SrBeNCl [Cmce]
functional: r2SCAN meta-GGA
volume of the unit cell: 521.6 Å³
number of atoms in the cell: 32

SiC [R-3m]
functional: r2SCAN meta-GGA
unit cell volume (hexagonal axes, 12 atoms): 219.5 Å³

SnGe [F-43m]
functional: r2SCAN meta-GGA
unit cell volume: 230.2 Å³
number of formula units Z: 4

Cd₃MgTe₄ [P4̄3m]
functional: PBEsol+D3(BJ)
cell volume: 266.6 Å³
number of formula units Z: 1

LiSrAs [P6₃/mmc]
functional: r2SCAN0
unit cell volume (Z = 2): 141.4 Å³

Pd2Au8InSn [P-1]
functional: r2SCAN meta-GGA
volume of the conventional unit cell (Z = 1): 213.0 Å³

Au₂TlNaTe₂ [P3̄m1]
functional: PET-OMAD-S (machine-learned potential)
unit cell volume (Z = 1): 164.3 Å³

Y₃Sc₄N₇ [R3m]
functional: PET-OMat-S (machine-learned potential)
volume of the conventional unit cell (hexagonal axes): 541.0 Å³
number of formula units Z: 3

B₃Al₅As₃Bi₅ [R3m]
functional: r2SCAN meta-GGA
conventional cell volume (hexagonal axes, 48 atoms): 1180 Å³

Ca2Pd3Ge [R-3m]
functional: DFT-LDA
conventional cell volume (hexagonal axes, Z = 3): 317.4 Å³
volume per atom: 17.63 Å³

Al₂Nb₃C [P4₁32]
functional: r2SCAN+rVV10
cell volume V (24 atoms): 355.4 Å³

ZnGeSiO5 [P21]
functional: r2SCAN meta-GGA
cell volume V (Z = 4): 438.4 Å³

Co₃MgNa₂O₈ [C2/m]
functional: r2SCAN+U
unit cell volume: 308.0 Å³
number of formula units Z: 2

Ag₂Pt₃Ru₅ [Cmmm]
functional: PET-OMat-S (machine-learned potential)
unit cell volume: 300.3 Å³
number of formula units Z: 2

TiMoRuCo3 [R3m]
functional: PET-OMat-S (machine-learned potential)
unit cell volume (hexagonal axes): 231.8 Å³
number of atoms in the cell: 18

GeSi5 [P-6m2]
functional: r2SCAN meta-GGA
unit-cell volume: 245.9 Å³
number of atoms in the cell: 12

Ca2ZrTiO6 [I4/m]
functional: r2SCAN+rVV10
unit cell volume: 241.2 Å³
number of atoms in the cell: 20
volume per atom: 12.06 Å³

Sn₂FeGe [P3]
functional: r2SCAN meta-GGA
unit cell volume: 1954 Å³
number of formula units Z: 19

Pt₂CaBaO₆ [Amm2]
functional: r2SCAN meta-GGA
unit cell volume: 252.1 Å³
number of atoms in the cell: 20

rutile hafnium dioxide
functional: PW91
unit-cell volume (6 atoms): 76.45 Å³

Al2O3 [Pbcn]
functional: DFT (PBEsol)
conventional cell volume (20 atoms): 167.5 Å³
volume per atom: 8.373 Å³

BiAu₄Pd₄ [I4/mmm]
functional: r2SCAN meta-GGA
cell volume: 308.9 Å³
number of atoms in the cell: 18

wurtzite beryllium telluride
functional: DFT (PBEsol)
volume of the conventional unit cell (Z = 2): 88.34 Å³

Zr₂SbAs [P6₃/mmc]
functional: r2SCAN meta-GGA
conventional cell volume: 179.2 Å³
number of formula units Z: 2
volume per atom: 22.40 Å³

La₅P₄Sb [C2/m]
functional: r2SCAN meta-GGA
unit cell volume: 587.1 Å³
number of atoms in the cell: 20

cesium hexabromoplatinate [Fm3̄m]
functional: DFT (PBE)
volume of the unit cell (36 atoms): 1353 Å³
volume per atom: 37.57 Å³

BiLa₆O₁₂ [R3̄]
functional: r2SCAN meta-GGA
conventional cell volume (hexagonal axes): 943.9 Å³
number of atoms in the cell: 57
volume per atom: 16.56 Å³

IrCu8 [I4/mmm]
functional: DFT-LDA
unit-cell volume: 203.1 Å³
number of atoms in the cell: 18

PuRh3B2 [P6/mmm]
functional: PET-OMat-S (machine-learned potential)
volume of the unit cell: 79.81 Å³
number of formula units Z: 1

Ca4HfAs4 [C2/c]
functional: r2SCAN+rVV10
unit-cell volume: 1696 Å³
number of formula units Z: 8

Ti4MoBi [C2/m]
functional: DFT (PBEsol)
cell volume V (Z = 2): 207.4 Å³

Be₆Os₃Fe₈Y₂ [R3̄m]
functional: r2SCAN meta-GGA
unit-cell volume (hexagonal axes): 751.3 Å³
number of formula units Z: 3
volume per atom: 13.18 Å³